{"compound": "ordered Sn0.875Ge0.125", "space_group": "P-43m", "method": "GFN1-xTB (tight binding)", "alloy formation energy referenced to the Fd-3m phases of germanium and tin [meV atom⁻¹]": -123.3}